[WC] CsCu2I3 (Cmcm): volume of the unit cell (Z = 4) = 798.6 Å³, volume per atom = 33.28 Å³
[PBEsol] PdIn2F5 (P4/mmm): unit-cell volume (8 atoms) = 146.3 Å³
[CHGNet 0.3.0 (machine-learned potential)] CaYB2S6 (R-3): cell volume (hexagonal axes, 30 atoms) = 687.0 Å³
[r2SCAN] HgTa2O6 (Pbcn): unit cell volume (Z = 4) = 467.6 Å³
[PET-OMat-S (machine-learned potential)] VPt (P4/mmm): cell volume V (2 atoms) = 28.52 Å³, volume per atom = 14.26 Å³
[r2SCAN] MgZn2Cd3SeSTe4 (Cm): volume of the conventional unit cell = 713.4 Å³, number of formula units Z = 2
[GFN1-xTB (tight binding)] Nb4Se7S (P3m1) (remark: doubtful: it relaxed to a cell whose proportions differ from the given one's by over 8%): unit cell volume = 205.0 Å³, number of atoms in the cell = 12
[r2SCAN+rVV10] BaSrAl8Te14 (P1): unit cell volume = 804.2 Å³, number of formula units Z = 1
[PBEsol] CaMg2CdTe2Se2 (I4/mmm): unit cell volume = 400.2 Å³, number of atoms in the cell = 16, volume per atom = 25.01 Å³
[revPBE] orthorhombic gadolinium aluminate: volume of the unit cell (Z = 4) = 217.2 Å³
[PBE] LiInSeTe (I212121): volume of the conventional unit cell = 485.5 Å³, number of formula units Z = 4
[HSE06+D3] C12Cl8N4S2 (C2/m): unit cell volume (Z = 2) = 926.4 Å³
[PBEsol] SrAg2Ga2 (I4/mmm): conventional cell volume (Z = 2) = 212.5 Å³
[MACE-MPA-0 (machine-learned potential)] FeRh2Pt3 (P3m1): conventional cell volume (Z = 1) = 88.17 Å³
[EAM (force field)] Cu8Al (I4/mmm): volume of the unit cell = 215.4 Å³, number of atoms in the cell = 18, volume per atom = 11.97 Å³
[r2SCAN] InNbS2 (P63/mmc): conventional cell volume (Z = 2) = 167.4 Å³
[SevenNet-l3i5+D3(BJ) (machine-learned potential)] LiAg3HfSe4 (P-43m): cell volume = 224.9 Å³, number of formula units Z = 1, volume per atom = 24.99 Å³
[PBEsol] ScPb2TaSe6 (Fm-3m): conventional cell volume = 1038 Å³, number of formula units Z = 4
[PBEsol] CeSeCl (P4/nmm): volume of the unit cell = 139.0 Å³, number of formula units Z = 2
[PBE] HfWO5 (Pmn21): conventional cell volume = 203.4 Å³, number of formula units Z = 2, volume per atom = 14.53 Å³
[r2SCAN] Ag4Cd4Ga3AlTe6Se6 (P2): cell volume = 695.5 Å³, number of formula units Z = 1, volume per atom = 28.98 Å³
[RPBE+D3] cubic SrSnO3 (Pm-3m): volume of the unit cell = 70.33 Å³, number of atoms in the cell = 5
[r2SCAN] B2SO6 (C2): cell volume = 164.5 Å³, number of atoms in the cell = 18, volume per atom = 9.140 Å³
[r2SCAN+U+rVV10] Cr(BF4)2 (P42/m): unit cell volume = 257.2 Å³, number of formula units Z = 2
[rev-vdW-DF2] B1 yttrium monosulfide: volume of the unit cell (Z = 4) = 166.5 Å³
[TPSS] Ca3MgNb2N6 (P1): cell volume = 179.0 Å³, number of atoms in the cell = 12
[r2SCAN] KBaP (F-43m): cell volume (12 atoms) = 445.8 Å³
[PET-OMAD-S (machine-learned potential)] SnGe2CSi8 (C2): conventional cell volume = 464.6 Å³, number of formula units Z = 2, volume per atom = 19.36 Å³
[optB86b-vdW] AgAuBr4 (I4/mcm): unit cell volume (24 atoms) = 652.3 Å³, volume per atom = 27.18 Å³
[r2SCAN+rVV10] PbHgNpCl6 (P-31c): volume of the unit cell = 632.2 Å³, number of atoms in the cell = 18, volume per atom = 35.12 Å³
[MS-PBEl] ZrNbWN3 (P-3m1): volume of the conventional unit cell = 130.7 Å³, number of formula units Z = 2
[r2SCAN] Cs2O2 (cesium peroxide) (Immm): unit-cell volume = 210.4 Å³, number of atoms in the cell = 8, volume per atom = 26.30 Å³